First-principles data

Task: estimate the DFT-r2SCAN result for LiAgHgO2 (Cc, #9).
Answer: conventional cell volume (20 atoms) 312.0 Å³

Q: What does r2SCAN+D3(BJ) give for GaAlTe3 (Cmc21, #36)?
A: The conventional cell volume (20 atoms) is 585.3 Å³.

Task: estimate the DFT-r2SCAN result for SiO (P2221, #17).
Answer: conventional cell volume (36 atoms) 564.8 Å³

Task: estimate the MACE-MPA-0 (machine-learned potential) result for CrRh5 (Cmmm).
Answer: conventional cell volume (Z = 2) 167.1 Å³ and volume per atom 13.92 Å³

Q: What does rSCAN give for ReNiBi (F-43m, #216) (remark: doubtful)?
A: The conventional cell volume (Z = 4) is 227.7 Å³ and the volume per atom is 18.97 Å³.

Q: What does DFT-r2SCAN give for SrAc2S4 (Cc)?
A: The conventional cell volume (28 atoms) is 738.4 Å³ and the volume per atom is 26.37 Å³.

Q: What does DFT-PBE give for Mo2NbCN2 (I4mm, #107)?
A: The conventional cell volume (12 atoms) is 131.0 Å³ and the volume per atom is 10.92 Å³.

Task: estimate the DFT-r2SCAN result for Cs2AsF5 (I4mm, #107).
Answer: conventional cell volume 362.9 Å³ and number of atoms in the cell 16